Simulation summary

Crystal; Space group; System; Theory; Result
scheelite-type LuVO4; -; Dy dopant on a Lu site (Dy_Lu), 12.5% Dy; HSE06; "computed HOMO-LUMO gap 4.349 eV; M_tot per cell 5 μ_B; largest on-site spin moment 4.949 μ_B"
Al7P2AsSb4; R3m; Ge dopant on a Sb site (GeSb) (site 1 of 4), 1 in 16; HSE06; computed HOMO-LUMO gap 0.000 eV
Ca3Ag8; Im-3m; Sr dopant on a Ca site (SrCa), 16.7% Sr; PBEsol; computed HOMO-LUMO gap 0.000 eV
CdZnS2; P-4m2; neutral missing Cd atom (VCd), 32-atom cell; HSE06; computed HOMO-LUMO gap 0.000 eV
Pb2Ti3O8; P-1; Sb dopant on a Pb site (SbPb), 1 in 4; M06-SX; "computed HOMO-LUMO gap 1.936 eV; M_tot per cell 1 μ_B; largest on-site spin moment 0.812 μ_B"
In3Ga3As2Sb4; Cm; Si dopant on a Ga site (SiGa) (site 2 of 3), 16.7% Si; r²SCAN+SOC; computed HOMO-LUMO gap 0.000 eV